Computed values

According to DD-RSH-CAM, interstitial W in ceria (CeO2) (Fm-3m) has an emission width at 300 K (hole capture at charge +3) of 0.52 eV.
According to DFT-HSE06, Pb2SnO4 (P42/mbc) has a theoretical least direct gap of 3.31 eV, a theoretical band gap with spin-orbit coupling of 3.09 eV and a theoretical least direct gap with spin-orbit coupling of 3.13 eV.
According to r2SCAN+rVV10, amorphous Si95H5 at 2.404 g/cm³ (remark: a learned potential made the glass) has a harmonic heat capacity (100 K) of 0.298 J/(g K), a harmonic heat capacity (150 K) of 0.460 J/(g K), a harmonic heat capacity (200 K) of 0.584 J/(g K), a harmonic heat capacity (250 K) of 0.671 J/(g K), a harmonic heat capacity (300 K) of 0.731 J/(g K) and a harmonic heat capacity (400 K) of 0.803 J/(g K).
According to r2SCAN+U, Ni₂Ag₂AsO₆ (#12) has a states at the Fermi level of 0.29 per eV per atom.
According to TM, Bi₃Se₄ (#166) (ε_[0001] = +2%, uniaxial) has a density of states within about 0.2 eV of the Fermi level of 0.372 states/eV per atom.
At the DFT-PBEsol level, PbMgCs₂SeS₃ (#8) (remark: doubtful) shows a mean electron mass of 0.44 electron masses.
At the DFT-r2SCAN level, GaPtCaBa (#38) shows a wavelength (dip in reflectance) of 670 nm and a reflectance (dip in reflectance) of 46 %.
According to r2SCAN+U, CaMn(PO4)2 (C2/m) has a largest atomic moment of 2.55 μB, a magnetisation of 0.00 T and a lead of parallel spins over the best other order of -5 meV per magnetic atom.
At the r2SCAN+rVV10 level, a-B₀.₈₈₂N₀.₁₁₈:H (24 at.% H, ρ = 1.426 g/cm³) (remark: a learned potential made the glass) shows a harmonic heat capacity (500 K) of 1.86 J/(g K) and a harmonic heat capacity (600 K) of 2.06 J/(g K).
At the r2SCAN with HSE06 band edges level, a Sb vacancy defect (VSb) in SnBiSbO₆ (#163) shows a transition level above valence band (0/-2) of 0.95 eV, a transition level below conduction band (0/-2) of 2.49 eV, a transition level above valence band (-2/-3) of 1.17 eV, a transition level below conduction band (-2/-3) of 2.28 eV, a transition level above valence band (-3/-5) of 1.46 eV and a transition level below conduction band (-3/-5) of 1.98 eV.
According to QSGW, BeS (Fm-3m) has a theoretical smallest direct gap of 5.518 eV.
According to DFT-r2SCAN, the Sn(3d) photoemission peak of antiperovskite SnSc₃C (reference: white tin, in space group 141) has a binding energy from the Fermi level of 484.91 eV, a binding energy shift of 0.01 eV, an initial state part of the shift of -0.21 eV and a screening part of the shift of 0.22 eV.
According to r2SCAN+rVV10 shifted to the HSE06 gap, C₁₄H₁₈MgO (#15) has a refractive index at 589 nm (at 10° from a) of 1.66, a refractive index at 589 nm (along b) of 1.78 and a refractive index at 589 nm (at 18° from c) of 1.80.
According to DFT-r2SCAN, Ga₃PtLa₃ (#44) has a plasma frequency of 2.35 eV, a rms Fermi velocity of 2.46 ×10⁵ m/s, a resistivity times mean free path of 23.6 ×10⁻¹⁶ Ω m², a lowest plasma frequency of 1.50 eV, a highest plasma frequency of 3.05 eV and a resistivity times mean free path along best axis of 14.7 ×10⁻¹⁶ Ω m².
At the DFT-r2SCAN level, AuSc₃N (#74) shows a volume of 17 Å³ per atom.
At the DFT-r2SCAN level, Zr-Ni-Mo metallic glass (22 at.% Ni and 6 at.% Mo, balance Zr) (remark: a learned potential made the glass; this method failed its lab check) shows a total thermal conductivity (100 K) of 2.10 W/(m K), a total thermal conductivity (150 K) of 2.96 W/(m K), a total thermal conductivity (200 K) of 3.80 W/(m K), a total thermal conductivity (250 K) of 4.62 W/(m K), a total thermal conductivity (400 K) of 7.09 W/(m K) and a total thermal conductivity (500 K) of 8.75 W/(m K).
At the r2SCAN+rVV10 level, GePTe (#52) shows an exfoliation energy of 14.7 meV/Å², an exfoliation energy of 63 meV/atom and an exfoliation energy from a better stacking of 15.1 meV/Å².
At the r2SCAN+rVV10 level, Bi₄Mg₃Sr₂ (#64) shows a states at Fermi level with spin-orbit coupling of 0.29 per eV per atom.
At the RPA+ on r2SCAN's orbitals level, diffusion of the Sn_Al-Vac_Al complex in AlAs (doubly negative) (remark: this method missed its lab check) shows a migration barrier (in all three dimensions) of 1.96 eV.
At the DFT-r2SCAN level, Pt₃Mn₂Sr (#191) shows a colour CIELAB (L*) of 79, a colour CIELAB (a*) of 2, a colour CIELAB (b*) of 3 and a colour CIELAB (C*) of 4.
At the r2SCAN+rVV10 level, the Ti-terminated Ti₂SC(0001) (211 MAX structure)–Os(0001) interface shows a work of separation of 5.58 J/m², a work of adhesion (at most twice the metal's surface energy) of 5.58 J/m², a contact angle of 58 degrees and a spacing of 2.27 Å.
According to r2SCAN shifted to the HSE06 gap, RbH₃FPO₄ (#33) has a refractive index at 589 nm (along a) of 1.48, a refractive index at 589 nm (along b) of 1.49 and a refractive index at 589 nm (along c) of 1.47.
At the r2SCAN+rVV10 level, Ti₂MnS₆ (#164) shows a magnetisation of 0.21 T.
According to DFT-r2SCAN, CuSc₂ (#62) has a nearest neighbours (Sc–Cu) of 2.59 Å.